At the r2SCAN meta-GGA level, Hf2CrPd (P4/mmm) shows an ε$_{2}$^inter(3 eV) of 14 and an ε$_{2}$^inter(5 eV) of 10.
According to r2SCAN+rVV10, AuSn$_{2}$Bi (No. 63) has a mean Bader effective charge Q$_{B}$ of Au of -0.86 e, a mean Bader effective charge Q$_{B}$ of Sn of 0.47 e and a mean Bader effective charge Q$_{B}$ of Bi of -0.07 e.
At the r2SCAN+U level, ZnVO$_{3}$ (No. 62) (at 300 K) shows a size of cubic forces relative to harmonic forces in per cent for classical thermal motion of 17, a four-phonon percentage of the total scattering rate of heat-carrying phonons of 7 and a percentage of κ$_{lat}$ carried by phonon coherences of 17.
At the PBEsol+DMFT at 600 K level, CoGeS$_{3}$ (No. 20) (double counting: following, bands: pbesol, kelvin: 600) shows a relative DMFT spectral weight of the magnetic ions at the poorer gap edge (taken as 0 for no gap or a gap set by a wide band) of 41 %.